We ran r²SCAN+rVV10 with HSE06 band edges on a H interstitial defect (H$_{\mathrm{i}}$) in Au$_{2}$O(SeO$_{3}$)$_{2}$ [Pba2, No. 32] (Δμ from equilibrium with the host's decomposition products) and found that its midgap formation energy is 0.26 eV.

When C$_{5}$H$_{6}$ClN$_{3}$O [Pnma, No. 62] is calculated with r²SCAN+rVV10, the ΔH$_{f}$ is -0.20 eV atom⁻¹.

We ran SevenNet-0 (machine-learned potential) on CsBe4As3 [P4/mmm] and found that its ΔH$_{f}$ is -0.30 eV atom⁻¹.

When Tl2CrPaS4 [P2/m] is calculated with DFT-r2SCAN, the n(Pa 5f) per atom summed over filled states is 1.8, the mean energy of the filled protactinium 5f states measured from the Fermi level is -1.89 eV, the n(S 3p) per atom summed over filled states is 4.5 and the mean energy of the filled sulfur 3p states measured from the Fermi level is -3.88 eV.

When Cmcm SnSe(010) on P-3m1 Ge2Sb2Te5(0001) is calculated with r²SCAN+rVV10, the ideal work of separation is 0.339 J/m², the shortest distance across the interface is 3.44 angstrom and the interfacial dipole is 0.0129 eV.

When D019 ZrNi$_{3}$ is calculated with DFT-r2SCAN, the n(Zr 4d) per atom summed over filled states is 3.3, the mean energy of the filled zirconium 4d states measured from the Fermi level is -3.09 eV, the n(Ni 3d) per atom summed over filled states is 8.8 and the mean energy of the filled nickel 3d states measured from the Fermi level is -2.21 eV.

We ran r²SCAN+rVV10 on C$_{18}$H$_{8}$N$_{4}$Se$_{2}$Te$_{2}$ [P$\bar{1}$, No. 2] and found that its C$_{11}$ is 25.7 GPa, its C$_{12}$ is 8.5 GPa, its C$_{13}$ is 9.0 GPa, its C$_{22}$ is 27.5 GPa, its C$_{23}$ is 20.1 GPa and its C$_{33}$ is 26.1 GPa.

We ran DFT-r2SCAN on Ti$_{3}$Nb$_{2}$Rh [Cmmm, No. 65] and found that its n(Ti 3d) per atom summed over filled states is 2.8, its mean energy of the filled titanium 3d states measured from the Fermi level is -1.54 eV, its n(Nb 4d) per atom summed over filled states is 4.5, its mean energy of the filled niobium 4d states measured from the Fermi level is -1.58 eV, its n(Rh 4d) per atom summed over filled states is 8.3 and its mean energy of the filled rhodium 4d states measured from the Fermi level is -3.21 eV.

We ran r²SCAN+U+rVV10 on ZrTiBr$_{6}$ [P$\bar{1}$, No. 2] and found that its mean-field transition temperature T$_{MF}$ is 196 K, its asymptotic Curie temperature is -196 K and its energy span of the magnon dispersion is 51 meV.

We ran MACE-MPA-0 (machine-learned potential) on InCrO2 [R-3m] and found that its lowest zone-centre optic mode frequency (negative when imaginary) is -31.44 cm-1.

When CaAlPO [Pmc2$_{1}$, No. 26] is calculated with r²SCAN shifted to the HSE06 gap, the n$_{∞}$ is 2.23, the ion-clamped dielectric constant is 4.98, the n(589 nm) is 2.36, the Δn (long-wavelength limit) is 0.122, the birefringence value (Δn) at λ = 589 nm is 0.158 and the ν$_{d}$ is 13.

When Ba$_{4}$BiSbAt$_{2}$ [P2/m, No. 10] is calculated with r²SCAN+rVV10, the mean atomic volume is 47.0 A^3/atom.